DFT results

Crystal; Symmetry; Functional; Worst-axis resistivity scaling figure of merit ρ0 × λ [×10⁻¹⁶ Ω m²]
AuBaGe₂Zn; #119; r2SCAN; 20.2
NiSe; R-3m; r2SCAN+rVV10; 21.8